crystal & space group & method & result \\
\hline
IrAsSe & Pca2$_{1}$ & r²SCAN+rVV10 & unit-cell volume 211.2 Å³; number of atoms in the cell 12 \\
CdCoO$_{2}$ & P4/mmm & MACE-MPA-0 (machine-learned potential) & unit-cell volume 48.45 Å³; number of formula units Z 1 \\
AlInTe$_{3}$ & R3m & HSE06+D3 & cell volume V (hexagonal axes, Z = 3) 472.6 Å³ \\
Na$_{2}$WTcO$_{6}$ & P2$_{1}$/c & HSE06 & unit cell volume (Z = 2) 224.0 Å³; volume per atom 11.20 Å³ \\
Ti$_{4}$Mo$_{3}$Zn & P4mm & PBE & conventional cell volume 128.5 Å³; number of atoms in the cell 8; volume per atom 16.06 Å³ \\
TlSe-type thallium indium disulfide & I4/mcm & r²SCAN+rVV10 & volume of the unit cell (16 atoms) 404.6 Å³ \\
cadmium arsenide & I4$_{1}$/acd & vdW-DF2 & unit-cell volume 4840 Å³; number of formula units Z 32 \\
RhGa$_{3}$ & P4$_{2}$/mnm & B3LYP & volume of the conventional unit cell (16 atoms) 292.3 Å³ \\
La2MgN2I2 & I4/mmm & r²SCAN+rVV10 & unit cell volume 336.4 Å³; number of formula units Z 2; volume per atom 24.03 Å³ \\
TlUF$_{6}$ & R-3 & SevenNet-0 (machine-learned potential) & unit cell volume (hexagonal axes) 453.3 Å³; number of atoms in the cell 24 \\
PtPdAgSb & F-43m & vdW-DF3-opt2 & unit-cell volume 276.9 Å³; number of atoms in the cell 16; volume per atom 17.31 Å³ \\
Pb$_{2}$LaPO$_{6}$ & Fm-3m & MACE-MPA-0 (machine-learned potential) & conventional cell volume (Z = 4) 547.8 Å³ \\
Li$_{2}$ThTe$_{3}$ & C2/m & r²SCAN+rVV10 & unit cell volume (24 atoms) 703.2 Å³ \\
vacancy-ordered double perovskite potassium hexachlorotitanate & - & LDA & cell volume V 841.2 Å³; number of atoms in the cell 36 \\
LiCuBe$_{4}$ & F-43m & r2SCAN & conventional cell volume (Z = 4) 219.1 Å³; volume per atom 9.130 Å³ \\
ZnO & F-43m & PET-MAD-S 1.6+D3(BJ) (machine-learned potential) & unit cell volume (8 atoms) 93.37 Å³; volume per atom 11.67 Å³ \\
Mo$_{2}$Ag$_{2}$Cu & I4mm & r2SCAN & conventional cell volume 152.4 Å³; number of atoms in the cell 10; volume per atom 15.24 Å³ \\
V$_{3}$SBr$_{7}$ & P3m1 & r²SCAN+U+rVV10 & unit cell volume (11 atoms) 280.2 Å³ \\
LaYTi$_{2}$O$_{6}$ & P4/mmm & SevenNet-0 (machine-learned potential) & cell volume 120.8 Å³; number of formula units Z 1 \\
MnNi$_{2}$Pt$_{3}$ & P-3m1 & r2SCAN & unit cell volume (12 atoms) 166.2 Å³ \\
Sr$_{5}$Cr$_{5}$O$_{14}$ & R-3m & r2SCAN & unit cell volume (hexagonal axes, 72 atoms) 901.4 Å³ \\
CaPt$_{2}$Sn & P4/mmm & r2SCAN & unit cell volume 76.21 Å³; number of formula units Z 1; volume per atom 19.05 Å³ \\
Ga$_{2}$NAs & R3m & LDA & cell volume (hexagonal axes) 196.3 Å³; number of atoms in the cell 12; volume per atom 16.36 Å³ \\
Ba$_{5}$Y$_{3}$Se$_{8}$ & R-3m & r2SCAN & unit cell volume (hexagonal axes, 48 atoms) 1479 Å³ \\